DFT results

Crystal & Symmetry & Functional & ε′(633 nm) & Dielectric loss factor ε″ at 633 nm wavelength \\
\hline
CaPt4Si12 & Im-3 & r2SCAN & -3.6 & 9.9 \\
YAu2Al & R-3m & r2SCAN & -8.9 & 8.4 \\
CaNiRhSi2 & I-4m2 & r2SCAN & -3.4 & 11 \\
Sr5Rh3 & P63/mcm & r2SCAN & -0.54 & 13 \\
LaAg2Sb2 & Cmcm & r2SCAN+rVV10 & 2.9 & 17 \\
Fe2TaIn & Fm-3m & r2SCAN & 3.1 & 17 \\
VP3 & Imm2 & r2SCAN & 23 & 15 \\
inverse Heusler Fe2RhSi & - & r2SCAN & -3.8 & 31 \\
ZrCoNiSn & F-43m & r2SCAN & 6.7 & 15 \\
NiIrCu2 & P4mm & r2SCAN & -17 & 25 \\
CaCo2SiB & I4mm & r2SCAN & 0.99 & 13 \\
LaY2Rh9 & R-3m & r2SCAN & -13 & 29 \\
VMoCr2 & Fm-3m & r2SCAN & 20 & 33 \\
Ca3Pd2Au2Ge4 & Immm & r2SCAN & -4.5 & 9.4 \\
FeRu2Al3 & P4/mmm & r2SCAN & 1.2 & 17 \\
CrMn6P4 & P-6m2 & r2SCAN & 4.8 & 20 \\